- Al$_{5}$In$_{3}$P$_{2}$N$_{2}$Sb$_{4}$ [Cm]: DFT-PBE cell volume (32 atoms) 763.1 Å³
- PdAl$_{4}$Si [P4/mmm]: DFT-HSE06 cell volume (Z = 1) 104.2 Å³
- LaAlSe$_{3}$ [R3c]: SevenNet-0 (machine-learned potential) cell volume (hexagonal axes) 954.4 Å³, number of formula units Z 6, volume per atom 31.81 Å³
- zinc blende aluminium arsenide: DFT-r2SCAN cell volume 182.9 Å³, number of formula units Z 4
- NaPt$_{2}$As$_{2}$ [P2$_{1}$/m]: DFT-r2SCAN cell volume 192.0 Å³, number of atoms in the cell 10
- ZnCdC$_{2}$O$_{6}$ [R-3]: PET-OMat-S (machine-learned potential) cell volume (hexagonal axes, 30 atoms) 326.6 Å³, volume per atom 10.89 Å³
- NiCdO4 [Imma]: PET-OMAD-S (machine-learned potential) cell volume 347.0 Å³, number of atoms in the cell 24
- NbNi3 [Pmmn]: DFT-r2SCAN cell volume 96.30 Å³, number of atoms in the cell 8, volume per atom 12.04 Å³
- CuIr$_{3}$ [Cmmm]: r2SCAN+rVV10 cell volume 108.9 Å³, number of atoms in the cell 8
- MgSiPSb [Cc]: MACE-MPA-0+D3(BJ) (machine-learned potential) cell volume (16 atoms) 389.7 Å³
- Y$_{2}$Ir$_{6}$AlB$_{3}$ [P-6m2]: DFT-PBEsol cell volume (Z = 1) 170.0 Å³
- PtAu$_{2}$Cu [Cmmm]: DFT-r2SCAN cell volume (8 atoms) 124.8 Å³
- TiGeAs [I4mm]: TM cell volume (Z = 2) 93.40 Å³
- ScIrCu [Imma]: DFT-r2SCAN cell volume 185.0 Å³, number of formula units Z 4, volume per atom 15.42 Å³
- MgCdSe$_{2}$ [P4/mmm]: DFT-PBEsol cell volume 85.72 Å³, number of formula units Z 1, volume per atom 21.43 Å³
- ScB$_{5}$N$_{6}$ [P3m1]: r2SCAN+D3(BJ) cell volume 125.8 Å³, number of atoms in the cell 12
- NbMnBe [P-62m]: DFT-r2SCAN cell volume 116.5 Å³, number of atoms in the cell 9, volume per atom 12.94 Å³
- CdZnGeO4 [Pmma]: MACE-MPA-0+D3(BJ) (machine-learned potential) cell volume (Z = 2) 167.8 Å³
- CeFe2TiO6 [P21/c]: r2SCAN+U cell volume 231.8 Å³, number of formula units Z 2
- KLu$_{2}$FeO$_{6}$ [R-3]: DFT-HSE06 cell volume (hexagonal axes, Z = 3) 412.2 Å³, volume per atom 13.74 Å³
- Cd2AsVO6 [Cmc21]: PBE+U cell volume 537.6 Å³, number of atoms in the cell 40, volume per atom 13.44 Å³
- CrTi$_{2}$HfN$_{4}$ [Pmmm]: MACE-MPA-0 (machine-learned potential) cell volume (Z = 1) 78.70 Å³, volume per atom 9.838 Å³
- In$_{2}$AsSb [P1]: DFT-r2SCAN cell volume 254.5 Å³, number of formula units Z 2
- Zn$_{8}$S$_{7}$Se [P3m1]: DFT-PBE cell volume (16 atoms) 329.1 Å³